Computed values

With r²SCAN, we obtain for CsZnGaS3 [P2221] a cell volume (Z = 2) of 290.2 Å³ and a volume per atom of 24.18 Å³.
With r²SCAN, we obtain for C14 ZrOs2 a cell volume of 200.8 Å³, a number of atoms in the cell of 12 and a volume per atom of 16.73 Å³.
With HSE, we obtain for SrAgIn [Imm2] a cell volume of 337.4 Å³, a number of formula units Z of 4 and a volume per atom of 28.12 Å³.
Calculations on CaZrPd4P4 [C2/m] with GGA-PBE yield a cell volume (20 atoms) of 326.0 Å³.
Calculations on NbSSe [P6_3mc] with LDA yield a cell volume (6 atoms) of 119.1 Å³ and a volume per atom of 19.85 Å³.
With r²SCAN, we obtain for tetragonal LiYO2 a cell volume (Z = 4) of 204.3 Å³.
Calculations on rhombohedral silver bismuth selenide with revPBE+D3(BJ) yield a cell volume (hexagonal axes) of 284.4 Å³ and a number of formula units Z of 3.
With r²SCAN, we obtain for CaCoSi2 [Pbcm] a cell volume of 262.7 Å³ and a number of formula units Z of 4.
Calculations on LuBiSe3 [Cmc21] with r2SCAN+rVV10 yield a cell volume (Z = 4) of 556.2 Å³.
Calculations on Pb2Zn2S3Se [P3m1] with r²SCAN yield a cell volume of 217.7 Å³ and a number of formula units Z of 1.
Calculations on HgHfO3 [R-3c] with GGA-PBEsol yield a cell volume (hexagonal axes) of 388.1 Å³ and a number of atoms in the cell of 30.
With HSE, we obtain for NbGe2 (niobium digermanide) [I4/mmm] a cell volume of 96.48 Å³ and a number of atoms in the cell of 6.